DFT results

Cd2SnSiAs4 (I-4, no. 82), Si vacancy (VSi) by r2SCAN+rVV10 with HSE06 band edges → zero-phonon line energy E_ZPL for capture of an electron by the defect with charge +2 0.74 eV, relaxation energy for electron capture in charge state +2 0.46 eV, mean phonon energy ħω for electron capture at q = +2 14 meV, lower limit on the Huang–Rhys factor for electron capture by a center of charge +2 33.4, classical activation energy for non-radiative electron capture by a centre of charge +2 0.04 eV
CaTa2O(P4O13)(P2O7) (C2/m, no. 12), Cl at the O position (ClO), site 4i at 0.28 0 0.46 by r2SCAN with HSE06 band edges (remark: further charges may be stable) → zero-phonon line for hole capture in charge state 0 3.64 eV, lattice relaxation energy for hole capture by the 0 charge state 0.96 eV, average phonon energy ⟨ħω⟩ for hole trapping at a defect of charge 0 109 meV, Huang–Rhys factor S (lower bound, hole capture, q = 0) 8.8, classical nonradiative hole-trapping barrier (defect charge 0 before capture) 1.88 eV, peak emission energy Eem for hole capture at charge 0 (if radiative) 2.68 eV
disilicon dinitride oxide (Si2ON2) (Cmc21, no. 36), N vacancy (VN) by DFT-HSE06 (remark: further charges may be stable) → zero-phonon line for hole capture in charge state -1 3.60 eV, lattice relaxation energy for hole capture by the -1 charge state 1.29 eV, average phonon energy ⟨ħω⟩ for hole trapping at a defect of charge -1 84 meV, Huang–Rhys factor S (lower bound, hole capture, q = -1) 15.3, classical nonradiative hole-trapping barrier (defect charge -1 before capture) 1.04 eV, peak emission energy Eem for hole capture at charge -1 (if radiative) 2.32 eV
AgZn2GaO4 (I-42m, no. 121), Mg at the Ga position (MgGa) by r2SCAN with HSE06 band edges (remark: further charges may be stable) → zero-phonon line energy E_ZPL for capture of an electron by the defect with charge 0 0.73 eV, relaxation energy for electron capture in charge state 0 0.64 eV, mean phonon energy ħω for electron capture at q = 0 53 meV, lower limit on the Huang–Rhys factor for electron capture by a center of charge 0 12.0, classical activation energy for non-radiative electron capture by a centre of charge 0 0.00 eV